According to r2SCANh, BiCuPbSe4Sn (R3m) has a magnetic moment of 0.00 μB/formula unit.

According to r2SCAN+rVV10, Ba2InSbSe5 (Cmc2_1) has a magnetic moment of 0.00 μB/formula unit.

At the r2SCAN meta-GGA level, B2MgO6Ti (R-3) shows a magnetic moment of 0.00 μB/formula unit.

At the r2SCAN meta-GGA level, GaNiTa (Pnma) shows a magnetic moment of 0.00 μB/formula unit.